Compound & Case & Theory & Remark & Standard deviation of the site distribution of vertical levels for the 0 to +1 transition, referenced to the valence band top [eV] \\
\hline
Si4N2O5 glass & lithium interstitial & hybrid DFT (HSE06) & this method missed its lab check in oxides; a learned potential made the glass; HSE06 spreads holes too much in silica; only 3 of 6 sites gave a value & 1.02 \\